Simulation summary

Compound & Space group & Method & Remark & Magnetic moment per formula unit [μB] \\
\hline
SmSI & No. 166 & HLE17 & other calculations of this phase find no net moment & 5.00 \\
NaSr2C6S2 & No. 160 & r2SCAN meta-GGA & - & 0.00 \\
CeCoGe & No. 129 & DFT (PBEsol) & - & 1.2 \\
LuOs2Ge2 & No. 139 & r2SCAN meta-GGA & - & 0.00 \\
InMnI3 & No. 12 & optB88-vdW & another spin order may be lower & 5.0 \\
BaGaBi2 & No. 12 & r2SCAN meta-GGA & - & 0.00 \\
MnPd12Bi3 & No. 123 & r2SCAN meta-GGA & the magnetic order is undecided & 4.92 \\
NaPd2Al & Fm-3m & r2SCAN meta-GGA & - & 0.00 \\